According to r2SCAN+rVV10 shifted to the HSE06 gap, Rb3CeSm3S8 (space group R-3m) has a long-wavelength refractive index of 2.14, a high-frequency dielectric constant of 4.58, a real refractive index (589 nm) of 2.27, a birefringence in the long-wavelength limit of 0.169, a double refraction for 589 nm light of 0.239 and a threshold energy for direct absorption of 1 per micrometer of 2.78 eV. According to r2SCAN shifted to the HSE06 gap, CuMg₂Nb₂O₈ (space group C2/c) has a long-wavelength refractive index of 2.01, a high-frequency dielectric constant of 4.05, a real refractive index (589 nm) of 2.05, a birefringence in the long-wavelength limit of 0.100, a double refraction for 589 nm light of 0.109 and an Abbe number V_d of 33.